SnCdF₆ in R-3, no. 148 was studied in MS-B86bl, where its unit cell volume (hexagonal axes, Z = 3) equals 422.8 Å³.
SnZnAu₂Sr in I-4m2, no. 119 was studied in PBEsol, where its unit cell volume (Z = 2) equals 226.7 Å³.
Within r2SCAN, InPd₂Li in I4/mmm, no. 139 is found to have a unit cell volume of 124.0 Å³, a number of atoms in the cell of 8 and a volume per atom of 15.50 Å³.
ZrMoS₄ in Cmmm, no. 65 was studied in PBEsol, where its unit cell volume (Z = 2) equals 243.1 Å³.
Within r2SCAN, BeCa₂Li₂O₄ in C2/m, no. 12 is found to have a unit cell volume (36 atoms) of 391.7 Å³ and a volume per atom of 10.88 Å³.
Within r2SCAN, AlInN₂ in R3m, no. 160 is found to have a unit cell volume (hexagonal axes) of 310.5 Å³ and a number of formula units Z of 6.
Within r²SCAN+rVV10, Sn₃Al₂BiP₂S₁₂Br in P1, no. 1 is found to have a unit cell volume (Z = 1) of 562.4 Å³.
Within PBEsol, KI₅O₁₃ in C2, no. 5 is found to have a unit cell volume of 609.5 Å³ and a number of formula units Z of 2.
Bi₂S₃ in R-3c, no. 167 was studied in HSE06, where its unit cell volume (hexagonal axes) equals 838.2 Å³ and its number of atoms in the cell equals 30.
Ge5Si9 in Imm2 was studied in MACE-MPA-0 (machine-learned potential), where its unit cell volume (28 atoms) equals 598.3 Å³.
BeRh in Pm-3m, no. 221 was studied in PBE, where its unit cell volume (Z = 1) equals 21.48 Å³ and its volume per atom equals 10.74 Å³.
EuMg3SiN4 in I41/a was studied in r2SCAN, where its unit cell volume equals 1788 Å³ and its number of atoms in the cell equals 144.
Within r²SCAN+rVV10, Ba2PdGe in R3m is found to have a unit cell volume (hexagonal axes, Z = 3) of 461.5 Å³.
InFeSc₂C in P4/mmm, no. 123 was studied in r2SCAN, where its unit cell volume (5 atoms) equals 81.70 Å³.
Pd5NiGe3 in Amm2 was studied in PBEsol, where its unit cell volume equals 256.7 Å³, its number of formula units Z equals 2 and its volume per atom equals 14.26 Å³.
Within rev-vdW-DF2, WP4 in C2/c is found to have a unit cell volume (20 atoms) of 327.0 Å³.
CsY18Au38 in Fmm2 was studied in r2SCAN, where its unit cell volume (Z = 4) equals 5048 Å³.
CdCaO₂ in P4/mmm, no. 123 was studied in PET-OMat-S (machine-learned potential), where its unit cell volume (4 atoms) equals 55.59 Å³ and its volume per atom equals 13.90 Å³.
Within r2SCAN, Ba2Pb5Bi in I4/mmm is found to have a unit cell volume (Z = 2) of 537.9 Å³.
Within r²SCAN+U, MoBeO₄ in C222₁, no. 20 is found to have a unit cell volume (Z = 4) of 462.2 Å³ and a volume per atom of 19.26 Å³.
high-pressure clinoenstatite (MgSiO₃) was studied in r2SCAN, where its unit cell volume equals 402.0 Å³ and its number of formula units Z equals 8.
Ga3AlAsSb3 in Pmm2 was studied in LDA, where its unit cell volume (8 atoms) equals 211.1 Å³.
NiCo in Pnma, no. 62 was studied in EAM (force field), where its unit cell volume equals 88.35 Å³ and its number of formula units Z equals 4.
Within r2SCAN, LiCaMgGa in F-43m is found to have a unit cell volume of 342.7 Å³, a number of atoms in the cell of 16 and a volume per atom of 21.42 Å³.